First-principles data

BaGeTeO6 [P-6c2], Ni on Te's site by r²SCAN with HSE06 band edges (remark: further charges may be stable) => number of unpaired electrons (q = +1) 3, number of unpaired electrons (q = 0) 2, number of unpaired electrons (q = -1) 1, number of unpaired electrons (q = -2) 0.00
BaHI3O9 [P21/c], K on Ba's site by r²SCAN with HSE06 band edges => number of unpaired electrons (q = +1) 0.00, number of unpaired electrons (q = 0) 1, number of unpaired electrons (q = -1) 0.00
Ba3ThSe5S2 [Imm2], substitutional fluorine on the sulfur site by r²SCAN+rVV10 with HSE06 band edges => number of unpaired electrons (q = +1) 0.00, number of unpaired electrons (q = 0) 1, number of unpaired electrons (q = -1) 0.00
K3MnCrO8 [R3m], substitutional barium on the potassium site, at (0, 0, 0.19), Wyckoff 3a by r²SCAN with HSE06 band edges (remark: further charges may be stable; Its formation energy is below zero at every Fermi level, so either the crystal takes up this defect in bulk, or a competing phase that would limit it isn't listed) => number of unpaired electrons (q = +1) 0.00, number of unpaired electrons (q = 0) 1